DFT results

formula, symmetry, method, remark, Pugh's ductility index (B/G), longitudinal sound velocity [km s⁻¹], transverse elastic wave velocity vt [km s⁻¹], average speed of sound [km s⁻¹], characteristic Debye temperature Θ [K], minimum lattice thermal conductivity κ_min [W/mK]
Ba3Cu2Sn4, C2/m, DFT-r2SCAN, "metallic, and in good metals electrons carry most of the heat", 1.71, 3.59, 2.06, 2.29, 215, 0.43